Within r²SCAN+rVV10, CsI4 (space group I4/mmm) is found to have a conventional cell volume of 1028 Å³, a number of formula units Z of 4 and a volume per atom of 51.42 Å³. Within DFT-r2SCAN, Hg4SSe2Te (space group P2/m) is found to have a conventional cell volume of 193.4 Å³ and a number of formula units Z of 1. Ba2PbMoO6 (space group P4/mmm) was studied in MACE-MPA-0 (machine-learned potential), where its conventional cell volume equals 159.9 Å³ and its number of atoms in the cell equals 10. Within DFT-r2SCAN, Ag2HfGeO5 (space group Pbcn) is found to have a conventional cell volume (Z = 8) of 1012 Å³ and a volume per atom of 14.06 Å³. YTl2BiSeS3 (space group Pm) was studied in SevenNet-0 (machine-learned potential), where its conventional cell volume equals 224.8 Å³, its number of formula units Z equals 1 and its volume per atom equals 28.10 Å³. ThSi (space group Pnma) was studied in HSE06+D3, where its conventional cell volume (Z = 4) equals 185.3 Å³. Within DFT-r2SCAN, BaWO4 (space group I41/amd) is found to have a conventional cell volume of 462.7 Å³ and a number of atoms in the cell of 24. Sr2Fe3O6Cl (space group P-421m) was studied in DFT-r2SCAN, where its conventional cell volume (48 atoms) equals 899.0 Å³. Within DFT-r2SCAN, ZrTi4N5 (space group C2/m) is found to have a conventional cell volume of 200.8 Å³ and a number of formula units Z of 2. Ti3Ru2PtFe3Al3 (space group Imm2) was studied in DFT-PBEsol, where its conventional cell volume equals 311.3 Å³, its number of formula units Z equals 2 and its volume per atom equals 12.97 Å³. Hg3Ga3Te2SeI3 (space group P31m) was studied in rVV10, where its conventional cell volume equals 401.4 Å³, its number of formula units Z equals 1 and its volume per atom equals 33.45 Å³. C54-TiSi2 was studied in DFT-PBEsol, where its conventional cell volume equals 331.1 Å³, its number of formula units Z equals 8 and its volume per atom equals 13.80 Å³. Within GFN1-xTB (tight binding), In5PAs4 (space group Imm2) is found to have a conventional cell volume of 555.1 Å³, a number of formula units Z of 2 and a volume per atom of 27.76 Å³. Within PET-MAD-S 1.6 (machine-learned potential), PbSi3C2Ge2 (space group Cmm2) is found to have a conventional cell volume of 272.2 Å³, a number of atoms in the cell of 16 and a volume per atom of 17.02 Å³. Within r²SCAN+rVV10, NaBiGeTe3 (space group P3m1) is found to have a conventional cell volume of 182.6 Å³ and a number of atoms in the cell of 6. Within DFT-r2SCAN, MnGeO4 (space group P42/m) is found to have a conventional cell volume of 222.0 Å³ and a number of atoms in the cell of 24. Within PET-OMAD-S (machine-learned potential), PbSiGe2 (space group P-4m2) is found to have a conventional cell volume of 103.7 Å³, a number of formula units Z of 1 and a volume per atom of 25.93 Å³. B2 PdAl (space group Pm-3m) was studied in MACE-MPA-0 (machine-learned potential), where its conventional cell volume equals 28.71 Å³, its number of atoms in the cell equals 2 and its volume per atom equals 14.35 Å³. Within LAK, NaNbSe2 (space group P-6m2) is found to have a conventional cell volume of 85.06 Å³, a number of atoms in the cell of 4 and a volume per atom of 21.26 Å³. SrSnV2O8 (space group C2/c) was studied in DFT-r2SCAN, where its conventional cell volume equals 712.3 Å³ and its number of formula units Z equals 4. CaSrTi2O6 (space group P4/mmm) was studied in DFT-PBE, where its conventional cell volume equals 119.6 Å³ and its number of formula units Z equals 1. GaN (space group P63/mmc) was studied in DFT-PBE, where its conventional cell volume (Z = 2) equals 46.82 Å³. γ-Ge3N4 (space group Fd-3m) was studied in DFT-PBE, where its conventional cell volume (56 atoms) equals 574.6 Å³ and its volume per atom equals 10.26 Å³. Sc5Ga3 (space group P63/mcm) was studied in revPBE+D3, where its conventional cell volume (Z = 2) equals 320.0 Å³. Within r²SCAN+U, Na4LiCu5O6F2 (space group P21/m) is found to have a conventional cell volume of 408.6 Å³ and a number of atoms in the cell of 36. Ac2CrTeO8 (space group P-1) was studied in DFT-r2SCAN, where its conventional cell volume (Z = 1) equals 179.0 Å³. Sr3AlWN5 (space group P21/c) was studied in DFT-r2SCAN, where its conventional cell volume equals 707.6 Å³, its number of formula units Z equals 4 and its volume per atom equals 17.69 Å³. Within DFT-r2SCAN, CuGaI4 (space group I-4) is found to have a conventional cell volume (Z = 2) of 454.2 Å³. Within MACE-MPA-0 (machine-learned potential), ZnSnP2 (space group R3m) is found to have a conventional cell volume (hexagonal axes) of 277.5 Å³, a number of atoms in the cell of 12 and a volume per atom of 23.12 Å³. zircon-type YbVO4 was studied in revPBE, where its conventional cell volume (Z = 4) equals 329.8 Å³. Cu2CoIrS4 (space group Pm) was studied in r²SCANh (remark: doubtful), where its conventional cell volume (Z = 1) equals 138.2 Å³. Within DFT-HSE06, Sn3GeO8 (space group C222) is found to have a conventional cell volume of 304.4 Å³ and a number of formula units Z of 2.